With SevenNet-0 (machine-learned potential), we obtain for a neutral O vacancy in NaTlO2 in P63/mmc (32-atom cell, from the pure elements) (remark: doubtful) a defect formation energy of 2.2 eV.
Calculations on a neutral Zn interstitial in Sr2PdZn in R3m (28-atom cell, from the pure elements) with HSE06 (remark: doubtful: it includes the strain energy of another functional's geometry) yield a defect formation energy of 0.2 eV.
With PBEsol, we obtain for a H(i)^{×} center in Mg2Ge in P31m, trigonal (27-atom supercell, Ge-rich conditions) a defect formation energy of 0.3 eV.
Calculations on a neutral Ag-on-In antisite (5-fold site) in Ba2AgIn3Sn4 in P-4m2 (30-atom cell, from the pure elements) with optB88-vdW (remark: doubtful: it includes the strain energy of another functional's geometry) yield a defect formation energy of -0.4 eV.
Calculations on a V(Ca)^{×} center in CaGa2S4 in Cccm, orthorhombic (Ca-rich growth conditions) with r2SCAN yield a defect formation energy of 7.5 eV.